Computed values

With r²SCAN+rVV10 shifted to the HSE06 gap, we obtain for triclinic C4H4ClCuN2S (space group P-1) a computed onset above band gap of 0.00 eV, an onset of direct absorption at 10 per μm of 2.69 eV, a direct absorption at 589 nm of 0.00 per μm and an efficiency of an ideal solar cell 0.5 μm thick by direct absorption of 19.2 %.
Calculations on monoclinic MoO8P2Pb (space group C2/c) with r²SCAN+U shifted to the HSE06 gap yield a computed onset above band gap of 0.02 eV, an onset of direct absorption at 10 per μm of 1.92 eV and an efficiency of an ideal solar cell 0.5 μm thick by direct absorption of 20.8 %.
With r²SCAN+rVV10 shifted to the HSE06 gap, we obtain for trigonal F6Ga2Np (space group P-3m1) a computed onset above band gap of 0.26 eV, an onset of direct absorption at 10 per μm of 2.90 eV, a direct absorption at 589 nm of 0.90 per μm and an efficiency of an ideal solar cell 0.5 μm thick by direct absorption of 17.8 %.
With r²SCAN shifted to the HSE06 gap, we obtain for monoclinic AuIn2O8Pu (space group C2/m) a computed onset above band gap of 0.37 eV, an onset of direct absorption at 10 per μm of 2.94 eV, a direct absorption at 589 nm of 0.048 per μm and an efficiency of an ideal solar cell 0.5 μm thick by direct absorption of 13.7 %.